Simulation summary

| Compound | Symmetry | Method | Remark | Net magnetic moment [μB per formula unit] |
|---|---|---|---|---|
| orthorhombic ZrSnO$_{4}$ | Cmmm | r2SCAN | - | 0.00 |
| Li2HgPb | P4/mmm | r²SCAN+rVV10 | - | 0.00 |
| monoclinic Cu$_{2}$HgGeSeS$_{3}$ | Cm | r2SCAN | - | 0.00 |
| tetragonal HfCr$_{2}$N$_{3}$ | I4/mmm | LDA | another spin order may be lower | 5.46 |